[r2SCAN+U] Ga3VO6 (space group Ia-3): theoretical density = 5.86 g/cc, ΔE vs. competing phases = 49 meV atom⁻¹
[r2SCAN+rVV10] a-Hf0.77Al0.23O1.67N0.14 (remark: a learned potential made the glass): density (d) = 8.448 g/cc, Young's modulus = 153.124 GPa, average cation coordination number = 5.944, average nearest-neighbor bond length = 2.061 angstrom, E_form = -3.438 eV per atom
[r2SCAN+rVV10] HgCd4Te5 (space group R3m): theoretical density = 6.16 g/cc, ΔE vs. competing phases = 1 meV atom⁻¹, cohesive energy Ec = 2.29 eV per atom
[HSE06+D3] Zn8Te3Se5 (space group Cm): theoretical density = 5.343 g/cc, average nearest-neighbor distance = 2.489 angstrom, lattice constant a = 14.32 angstrom, unit-cell parameter b = 8.294 angstrom, length of lattice vector c = 8.421 angstrom, angle β between the conventional lattice vectors a and c = 126.1 degrees